Calculations on monoclinic RbGdP2Se6 in P2_1 with r2SCAN+rVV10 yield an E_above_hull of 0.0 meV/atom, a cohesive energy of 3.79 eV atom⁻¹ and a crystallographic density Dx of 4.72 g/cm3. Calculations on orthorhombic Sr3B2N4 in P2_12_12_1 with r²SCAN yield a computed Eg (direct) of 3.32 eV. With r2SCAN+rVV10, we obtain for monoclinic C2H5NaO6P2Zn in P2_1/c an E_above_hull of 30 meV/atom, a cohesive energy of 4.59 eV atom⁻¹ and a crystallographic density Dx of 2.56 g/cm3. Calculations on a (100) film of Fe2Pt2Ni5 (thickness ≈ 12 Å, indices referred to the ordered cell, Co substituted for the outermost Ni) with GGA-PBEsol yield a mean nearest-neighbour (NN) spacing of 2.431 Å, a separation of the outermost nuclei along the surface normal of 10.42 Å and a dNN between a substituted site and the rest of the film of 2.320 Å. Calculations on LaCuAsF in P4/nmm with r²SCAN yield a number of 4s electrons per arsenic atom in filled states of 1.5, an occupied As 4s band center relative to the Fermi level of -11.54 eV, a number of 4p electrons per arsenic atom in filled states of 4.0, an occupied As 4p band center relative to the Fermi level of -3.43 eV, a number of 2p electrons per fluorine atom in filled states of 5.5 and an occupied F 2p band center relative to the Fermi level of -7.56 eV. With r2SCAN with spin–orbit coupling, we obtain for tetragonal Rh3PdPt12 in P4/mmm an anisotropy constant K of -1.17 MJ/m³, a MAE of -0.59 meV per magnetic atom and a magnetic polarization J (spin only) of 0.34 T. With r2SCAN+rVV10, we obtain for Sr2Ta2O7(010) [Cmcm] with a PrH2(110) [Fm-3m] overlayer a shortest interatomic distance across the interface of 2.52 Å and a dipole potential step across the interface of -1.41 eV. Calculations on cubic ZrNi4Cd in F-43m with r²SCAN yield a bulk modulus B of 180 GPa. With r²SCAN, we obtain for orthorhombic K3Au5In in Imma a real permittivity ε′ at 633 nm of -1.7 and an imaginary part of the dielectric function at 633 nm of 18. With HSE, we obtain for rhombohedral Rb2TlAsF6 in R3 a computed band gap of 5.3 eV. Calculations on Pd6In2Bi in P-62m with r²SCAN yield a mean atoms-in-molecules (AIM) basin volume for Pd of 17.8 Å³, a mean atoms-in-molecules (AIM) basin volume for In of 15.9 Å³ and a mean atoms-in-molecules (AIM) basin volume for Bi of 18.8 Å³. With r²SCAN, we obtain for a neutral hafnium-site vacancy (V_Hf) in monoclinic HfTiWGe6 in P2 (periodic cell with 36 atoms) a density of states N(E) averaged over approximately EF ± 0.4 eV of 0.344 states/eV per atom. Calculations on the interface between AgMg(110) and VC(001) (rock salt structure) with r2SCAN+rVV10 yield a W_sep of 1.72 J/m^2, an effective work of adhesion min(W_sep, 2γ_metal) of 1.72 J/m^2, a wetting angle θ of 54.9 degrees and an interfacial spacing d of 2.27 Å. With r²SCAN, we obtain for hexagonal Ca2PdCuP2 in P-6m2 (remark: metallic, and in good metals electrons carry most of the heat) an electronic contribution to the thermal conductivity at 300 K (Wiedemann–Franz law) of 34 W/m-K, a bulk/shear modulus ratio of 1.87, a longitudinal speed of sound of 5.65 km/s, a shear-wave speed cs of 3.16 km/s, an average sound velocity of 3.51 km/s, a θD of 391 K and a minimum lattice thermal conductivity κ_min of 0.93 W/m-K. With r²SCAN, we obtain for a (110) film of CoV (around 10 angstroms thick, outermost cobalt swapped out for iron) (remark: doubtful) a magnetic moment of 0.5 μB/atom. With r²SCAN, we obtain for the 99Ru Mössbauer spectrum of orthorhombic Zr4NiRu3 in Pmmm a mean isomer shift δ with respect to metallic ruthenium of 0.01 mm/s. Calculations on monoclinic Rb6AlSb3 in P2_1/m with r2SCAN+rVV10 yield a mean atoms-in-molecules (AIM) basin volume for Rb of 31.6 Å³, a mean atoms-in-molecules (AIM) basin volume for Al of 16.1 Å³ and a mean atoms-in-molecules (AIM) basin volume for Sb of 63.7 Å³. With r²SCAN, we obtain for hexagonal FeNi6Pd in P-6m2 an average interband ε₂ between 800 and 2500 nm of 38. Calculations on Y4AuTe in Pnma with r²SCAN yield a volume per atom of 28 Å3/atom. With Boltzmann equation in the hybrid HSE06, we obtain for monoclinic Pb3Cu8ZnO8 in P2 (temperature: 300) a Tr(κph)/3 at 300 K at the HSE06 level of 2.79 W/m-K, a LTC in the most thermally resistive direction at 300 K from the phonon Boltzmann equation at the HSE06 level of 2.31 W/m-K, a max/min LTC anisotropy at 300 K (DFT-HSE06 + BTE) of 1.45, a mode-averaged relative phonon linewidth ⟨Γ/ω⟩ (HSE06 + BTE, 300 K) of 2.07 % and a coherence (tunnelling) conductivity normalised to total κL at 300 K (HSE06 + BTE) of 8.78 %. With r2SCAN+rVV10, we obtain for Fm-3m BaS(100) on P63/m PrBr3(11-20) a W_sep of 0.191 J/m^2, a shortest interatomic distance across the interface of 3.45 Å and a dipole potential step across the interface of -0.0557 eV. With r2SCAN+rVV10, we obtain for monoclinic InSb2Te in C2/m a ΔEf of -0.1 eV atom⁻¹. Calculations on hexagonal Mn4GaGeC2 in P-6m2 with r²SCAN yield a magnetisation μ0M of 0.61 T and a spin polarization P at the Fermi energy of -18 %. With MACE-MPA-0 (machine-learned potential), we obtain for CeAuSbBi in Pmm2 a bulk modulus B of 60 GPa.